Simulation summary

crystal & space group & theory & result \\
\hline
cubic copper manganese sulfide (CuMn2S4) & Fd-3m, #227 & r2SCAN & conventional cell volume 968.8 Å³; number of formula units Z 8; volume per atom 17.30 Å³ \\
tetragonal gadolinium protactinium zirconium oxide (GdPaZr6O16) & I-4m2, #119 & r2SCAN & conventional cell volume 568.3 Å³; number of atoms in the cell 48 \\